First-principles data

Within r2SCAN+U+rVV10, TiVMo2O6 (R3) is found to have a conventional cell volume (hexagonal axes) of 332.7 Å³ and a number of atoms in the cell of 30.

urea (CH4N2O) (P-421m) was studied in r2SCAN+D3(BJ), where its conventional cell volume (16 atoms) equals 139.9 Å³ and its volume per atom equals 8.747 Å³.

Within r2SCAN, Na2MoO4 (Fd-3m) is found to have a unit cell volume of 745.4 Å³ and a number of atoms in the cell of 56.

Hf4ZrRh (P4/mmm) was studied in PET-OMat-S (machine-learned potential), where its cell volume V (Z = 1) equals 124.9 Å³.